Simulation summary

r2SCAN+rVV10 gives amorphous Al62Hf24Sc14 oxide (remark: a learned potential made the glass; this method failed its lab check; its conductivities tend to be low) a κAF at 300 K of 1.07 W m-1 K-1 and an α(300 K) of 0.426 mm²/s.
r2SCAN+rVV10 gives amorphous germanium-antimony-tellurium (31 at.% Ge, 34 at.% Sb and 35 at.% Te) (remark: a learned potential made the glass; this method failed its lab check; its conductivities tend to be low) a κAF at 300 K of 0.163 W m-1 K-1 and an α(300 K) of 0.127 mm²/s.
r2SCAN+rVV10 gives amorphous Zn65Ge25W10 oxide (remark: a learned potential made the glass; this method failed its lab check; its conductivities tend to be low) a κAF at 300 K of 0.646 W m-1 K-1 and an α(300 K) of 0.263 mm²/s.
r2SCAN+rVV10 predicts that amorphous Al-Ti-Y-O (cation ratio Al:Ti:Y = 55:30:15) (remark: a learned potential made the glass; this method failed its lab check; its conductivities tend to be low) has a κAF at 300 K of 1.20 W m-1 K-1 and an α(300 K) of 0.479 mm²/s.
r2SCAN+rVV10 gives amorphous arsenic-tellurium-selenium (29 at.% As, 33 at.% Te and 38 at.% Se) (remark: a learned potential made the glass; this method failed its lab check; its conductivities tend to be low) a κAF at 300 K of 0.135 W m-1 K-1 and an α(300 K) of 0.107 mm²/s.
r2SCAN+rVV10 gives amorphous Ti/Si-doped Ta2O5 (13 cation % Ti and 7 cation % Si) (remark: a learned potential made the glass; this method failed its lab check; its conductivities tend to be low) a κAF at 300 K of 0.673 W m-1 K-1 and an α(300 K) of 0.310 mm²/s.
r2SCAN+rVV10 gives amorphous Si55Ca36Mg9 oxide (remark: a learned potential made the glass; this method failed its lab check; its conductivities tend to be low) a κAF at 300 K of 0.831 W m-1 K-1 and an α(300 K) of 0.407 mm²/s.
r2SCAN+rVV10 gives amorphous Si35Zr3.5O30.8N30.8 (remark: a learned potential made the glass; this method failed its lab check; its conductivities tend to be low) a κAF at 300 K of 1.01 W m-1 K-1 and an α(300 K) of 0.522 mm²/s.
r2SCAN+rVV10 gives amorphous Si34.8Al2.6O40.7N21.9 (remark: a learned potential made the glass; this method failed its lab check; its conductivities tend to be low) a κAF at 300 K of 1.05 W m-1 K-1 and an α(300 K) of 0.566 mm²/s.
r2SCAN+rVV10 predicts that amorphous Si0.87N0.13:H (23 at.% H, ρ = 2.330 g/cm³) (remark: a learned potential made the glass; this method failed its lab check; its conductivities tend to be low) has a κAF at 300 K of 0.636 W m-1 K-1 and an α(300 K) of 0.344 mm²/s.
r2SCAN+rVV10 predicts that amorphous Sn72Al28 oxide (remark: a learned potential made the glass; this method failed its lab check; its conductivities tend to be low) has a κAF at 300 K of 0.842 W m-1 K-1 and an α(300 K) of 0.341 mm²/s.
r2SCAN+rVV10 gives amorphous Ta43Al23Zr18Hf16 oxide (remark: a learned potential made the glass; this method failed its lab check; its conductivities tend to be low) a κAF at 300 K of 0.749 W m-1 K-1 and an α(300 K) of 0.319 mm²/s.
r2SCAN+rVV10 predicts that amorphous germanium-arsenic-selenium (31 at.% Ge, 19 at.% As and 50 at.% Se) (remark: a learned potential made the glass; this method failed its lab check; its conductivities tend to be low) has a κAF at 300 K of 0.172 W m-1 K-1 and an α(300 K) of 0.123 mm²/s.
r2SCAN+rVV10 gives amorphous Ge35Sn15Te35Se15 (remark: a learned potential made the glass; this method failed its lab check; its conductivities tend to be low) a κAF at 300 K of 0.180 W m-1 K-1 and an α(300 K) of 0.134 mm²/s.
r2SCAN+rVV10 predicts that amorphous (Sn0.78Si0.22)O2 (remark: a learned potential made the glass; this method failed its lab check; its conductivities tend to be low) has a κAF at 300 K of 0.674 W m-1 K-1 and an α(300 K) of 0.293 mm²/s.
r2SCAN+rVV10 gives amorphous La50Al40Hf10 oxynitride with 31% N (remark: a learned potential made the glass; this method failed its lab check; its conductivities tend to be low) a κAF at 300 K of 0.737 W m-1 K-1 and an α(300 K) of 0.348 mm²/s.